Simulation summary

Calculations on the Y-Ni-Cu compound Y4Ni3Cu (Pmm2) with DFT (r2SCAN) yield a number of 4d electrons per yttrium atom in filled states of 2.1, a centroid of the occupied Y 4d PDOS (EF = 0) of -1.93 eV, a number of 3d electrons per nickel atom in filled states of 8.9, a centroid of the occupied Ni 3d PDOS (EF = 0) of -1.78 eV, a number of 3d electrons per copper atom in filled states of 9.7 and a centroid of the occupied Cu 3d PDOS (EF = 0) of -3.48 eV.